DFT results

Crystal	Space group	Functional	Remark	Magnetic moment [μB per formula unit]
monoclinic lithium nickel dioxide (LiNiO$_2$)	C2/c, monoclinic	r2SCAN	the magnetic order is undecided	1.0
hexagonal intermetallic SrCo$_2$Al$_9$	P6/mmm, hexagonal	r2SCAN	-	0.00
triclinic BS$_2$ClF$_6$	P1, triclinic	rev-vdW-DF2	-	0.00
U2IrZn3	Cmcm	r2SCAN	the magnetic order is undecided	1.51
orthorhombic SrLaY$_4$O$_8$ (strontium lanthanum yttrium oxide)	Pmn2$_1$, orthorhombic	r2SCAN	-	0.00
monoclinic dipotassium cyanamide (K$_2$CN$_2$)	C2/m, monoclinic	r2SCAN	-	0.00
ScTi3Fe8	R3m	r2SCAN	-	13.41
trigonal Sc$_2$AsCl$_2$	P$\bar{3}$m1, trigonal	r2SCAN+rVV10	-	0.00
tetragonal uranium(IV) oxysulfide (UOS)	P4/nmm, tetragonal	HSE06	other calculations of this phase find no net moment	2.00
monoclinic Sc$_2$CoGe$_2$ (scandium cobalt germanide)	C2/m, monoclinic	r2SCAN	-	0.00
monoclinic K$_3$NaAu$_2$P$_2$ (potassium sodium gold phosphide)	Pm, monoclinic	r2SCAN+rVV10	-	0.00
orthorhombic Fe$_2$Ni$_3$Ga$_3$Ge$_2$ (iron nickel gallium germanide)	Cmcm, orthorhombic	PBE	another spin order may be lower	2.17
rhombohedral sodium metaniobate (NaNbO$_3$)	R3c, rhombohedral	PBE	-	0.00
trigonal ScTiMo$_2$C$_4$ (scandium titanium molybdenum carbide)	P$\bar{3}$m1, trigonal	r2SCAN	-	0.00
rhombohedral intermetallic Y$_2$Mn$_3$Fe	R$\bar{3}$m, rhombohedral	r2SCAN	-	0.00
monoclinic Nb$_2$Cr$_2$C$_3$ (niobium chromium carbide)	C2/m, monoclinic	r2SCAN	-	0.00